First-principles data

PdSiTe4 [No. 12]
functional: r²SCAN+rVV10
exfoliation energy: 26.9 meV/Å²
exfoliation energy: 117 meV/atom
layer work function: 4.94 eV
layer thickness between outermost nuclei: 3.12 Å
layer spacing in the crystal: 5.99 Å

Rb2LiCoBr6 [No. 164]
functional: r²SCAN+U+rVV10
energy above hull: 66 meV/atom
density: 4.13 g/cm³

Hf2RhCu3Al2 [No. 156]
functional: PET-OMat-S (machine-learned potential)
shear modulus (Hill average): 61.51 GPa
Young's modulus (Hill average): 160.5 GPa
elastic constant C11: 220.6 GPa
elastic constant C12: 104.7 GPa
elastic constant C13: 86.00 GPa
elastic constant C33: 240.6 GPa

(011) CsTlHg2S4 surface [No. 23]
functional: DFT-r2SCAN
surface energy: 0.2 J/m2

CaW2O7 [No. 36]
functional: a learned potential, harmonic, on a structure that the potential relaxed and DFT didn't
lowest optical phonon at Γ (negative if imaginary) by a learned potential: -198 cm⁻¹
highest phonon at Γ without the LO shift by a learned potential: 1026 cm⁻¹
lowest phonon among the waves that double the cell (negative if imaginary) by a learned potential: -196 cm⁻¹
most imaginary phonon (negative, or 0 if there is none) by a learned potential: -198 cm⁻¹
top of the phonon spectrum by a learned potential: 1168 cm⁻¹

(21-30) Er3GeN2 surface [No. 194]
functional: DFT-r2SCAN
work function: 2.6 eV

beta-tellurium dioxide [No. 61], point defect Li_i
functional: r²SCAN+rVV10 with HSE06 band edges
remark: further charges may be stable
unpaired electrons (charge +1): 0.00
unpaired electrons (charge 0): 1

boron monoselenide [No. 166]
functional: HSE06+BSE
binding energy of the lowest direct exciton: 0.277 eV
energy of the lowest bright exciton: 3.587 eV
refractive index at 589 nm with excitons: 2.948

(102) Al4CON2 surface [No. 121], top layer Al4CON2, then Al4CON2, from the bulk band edges
functional: DFT-r2SCAN
surface electron affinity: 3.1 eV

Rh3Zn2Sb [P-3m1]
functional: DFT-r2SCAN
calculated band gap with spin-orbit coupling: 0.00 eV

CaAl9ZrO15(BO3) [No. 176]
functional: DFT-r2SCAN
spontaneous polarisation: 0.0 μC/cm²

P63/mmc Tb(10-10) on F-43m CdS(110)
functional: r²SCAN+rVV10
shortest distance across: 2.62 Å
interface dipole: -0.97 eV

KC6O3NH2Cl2 [No. 2]
functional: r²SCAN+rVV10
field gradient Vzz (K): 1.63 ×10²¹ V/m²
field gradient's asymmetry (K): 0.99
quadrupole coupling size (K): 2.37 MHz
highest NQR line (K): 1.37 MHz
field gradient Vzz (N): -2.08 ×10²¹ V/m²
field gradient's asymmetry (N): 0.98

CaLaAsSe [No. 160]
functional: PET-OMAD-S (machine-learned potential)
formation energy: -1.7 eV/atom

Na3AlCr2S6 [No. 12]
functional: DFT-r2SCAN
electron effective mass: 1.50 m_e

lithium azide [No. 12], holes
functional: HSE06 + SOC
Seebeck coefficient at 900 K (doping 1e+18 per cm³): 816 μV/K
Seebeck coefficient at 900 K (doping 1e+19 per cm³): 618 μV/K
Seebeck coefficient at 900 K (doping 1e+20 per cm³): 421 μV/K
Seebeck coefficient at 900 K (doping 1e+21 per cm³): 237 μV/K

YAgTe2 [No. 113]
functional: WC
calculated band gap: 0.8 eV

copper(I) cyanide [No. 183], using the AuCN cell parameters
functional: optB88-vdW
lowest optical phonon at the zone centre (negative if imaginary): 225.6 cm⁻¹

PrBi2O4Br [No. 123], n-type carriers
functional: r²SCAN + SOC
highest power factor over relaxation time (300 K): 2.5 ×10¹⁰ W/(m K² s)
highest power factor over relaxation time (600 K): 6.9 ×10¹⁰ W/(m K² s)
highest power factor over relaxation time (900 K): 12 ×10¹⁰ W/(m K² s)

GaAl2As2Sb [No. 44], (010) plane strained biaxially by +3.6%
functional: DFT-PBEsol
calculated band gap: 0.5 eV

Cd0.625V0.375S [P63mc], random alloy
functional: r²SCAN+rVV10
mixing energy: 44.5 meV/atom
interaction parameter: 0.379 eV per shared site
net spin moment: 0.56 μB/atom
density: 4.34 g/cm³
volume above Vegard's law: 0.2 %

Ti4VIn3 [No. 123]
functional: DFT-r2SCAN
magnetisation: 0.019 T
spin polarisation at Fermi level: 17 %

YCu7O12 [No. 204], at a temperature of 600 K
functional: DFT-r2SCAN
isochoric heat capacity: 4.07 MJ/(m³ K)
cubic forces at classical thermal displacements percent of harmonic: 20

ScZn3 [No. 225]
functional: DFT-r2SCAN
mean Bader basin volume (Sc): 11.3 Å³
mean Bader basin volume (Zn): 17.1 Å³